Formula	Space group	Functional	Effective density of valence states at 300 K [per cm³]	Distance to the next valence band of its spin [eV]	Distance to the valence top of the other spin [eV]
K2MgO12Pu3	P-1, No. 2	DFT-r2SCAN	1.1e+21	0.60	0.72
KNaNbCl6	P-31c	r2SCAN+rVV10	1.6e+20	0.00	2.56
Cl8O2Se4Te3W2	Cc, No. 9	r2SCAN+U+rVV10	1.3e+20	0.07	0.09
AsCu2MnO6	P1, No. 1	r2SCAN+U	2.3e+20	0.55	0.26
Mn3O12Si3V2	P-1, No. 2	r2SCAN+U	1.2e+20	0.01	2.36
CaCl6KMn	C2/c, No. 15	r2SCAN+U+rVV10	3.9e+20	0.00	0.54
Ag2BaBr8Np	P-1, No. 2	r2SCAN+rVV10	3.8e+20	0.07	0.01
Br6Na2TiTl	P1, No. 1	r2SCAN+U+rVV10	7.8e+19	0.72	0.66